First-principles data

Q: What does r2SCAN meta-GGA give for LaTiAsO2 (Cmcm) (absolute temperature 300 K) (remark: metallic, and in good metals electrons carry most of the heat; the lattice part leaves out scattering by electrons, so may be too high)?
A: The lattice contribution to the thermal conductivity parallel to a is 7.6 W/(m·K), the lattice contribution to the b-axis thermal conductivity is 7.1 W/(m·K) and the c-axis lattice thermal conductivity is 7.0 W/(m·K).

Q: What does r2SCAN meta-GGA give for MgZn3(CO3)4 (R-3) (at 600 K)?
A: The lattice thermal conductivity κ_L is 2.7 W/(m·K), the phonon thermal conductivity of the isotopically pure crystal is 2.8 W/(m·K), the lattice thermal conductivity κ_L for 100 nm grains is 2.5 W/(m·K), the lattice contribution to the thermal diffusivity is 0.75 mm²/s, the heat capacity at constant volume (C_v) is 3.66 MJ/(m³ K) and the anharmonic phonon linewidth as a percentage of phonon frequency (weighted by heat capacity) is 4.2.

Task: estimate the r²SCAN+rVV10 result for Ba2Zr3S8 (C2/m) (absolute temperature 600 K).
Answer: lattice thermal conductivity κ_L 1.3 W/(m·K), phonon thermal conductivity of the isotopically pure crystal 1.3 W/(m·K), lattice thermal conductivity κ_L for 100 nm grains 1.1 W/(m·K), lattice contribution to the thermal diffusivity 0.90 mm²/s, heat capacity at constant volume (C_v) 1.48 MJ/(m³ K) and anharmonic phonon linewidth as a percentage of phonon frequency (weighted by heat capacity) 6.1

Task: estimate the r²SCAN+rVV10 result for Sr2Ca2As2O (I4/mmm) (absolute temperature 300 K).
Answer: lattice contribution to the thermal conductivity parallel to a 4.7 W/(m·K), lattice contribution to the b-axis thermal conductivity 4.7 W/(m·K) and c-axis lattice thermal conductivity 3.3 W/(m·K)

Task: estimate the r2SCAN meta-GGA result for Ti2Pd3 (Cmcm) (at 600 K) (remark: metallic, and in good metals electrons carry most of the heat; by r2SCAN, their part is 15 W/(m K) at 300 K; the lattice part leaves out scattering by electrons, so may be too high).
Answer: lattice contribution to the thermal conductivity parallel to a 1.3 W/(m·K), lattice contribution to the b-axis thermal conductivity 1.2 W/(m·K) and c-axis lattice thermal conductivity 1.5 W/(m·K)

Task: estimate the r2SCAN meta-GGA result for Gd2MoO3(SeO3)3 (P-1) (at 600 K).
Answer: lattice thermal conductivity κ_L 1.9 W/(m·K), phonon thermal conductivity of the isotopically pure crystal 1.9 W/(m·K), lattice thermal conductivity κ_L for 100 nm grains 1.6 W/(m·K), lattice contribution to the thermal diffusivity 0.67 mm²/s, heat capacity at constant volume (C_v) 2.82 MJ/(m³ K) and anharmonic phonon linewidth as a percentage of phonon frequency (weighted by heat capacity) 3.6

Q: What does r2SCAN meta-GGA give for CuMg2GaS4 (I-42m) (absolute temperature 600 K)?
A: The lattice thermal conductivity κ_L is 3.0 W/(m·K), the phonon thermal conductivity of the isotopically pure crystal is 3.0 W/(m·K), the lattice thermal conductivity κ_L for 100 nm grains is 2.0 W/(m·K), the lattice contribution to the thermal diffusivity is 1.5 mm²/s, the heat capacity at constant volume (C_v) is 1.95 MJ/(m³ K) and the anharmonic phonon linewidth as a percentage of phonon frequency (weighted by heat capacity) is 5.3.

Task: estimate the r2SCAN meta-GGA result for ZnSiF6 (R-3) (at 600 K).
Answer: lattice thermal conductivity κ_L 2.6 W/(m·K), phonon thermal conductivity of the isotopically pure crystal 2.6 W/(m·K), lattice thermal conductivity κ_L for 100 nm grains 2.3 W/(m·K), lattice contribution to the thermal diffusivity 0.75 mm²/s, heat capacity at constant volume (C_v) 3.46 MJ/(m³ K) and anharmonic phonon linewidth as a percentage of phonon frequency (weighted by heat capacity) 6.0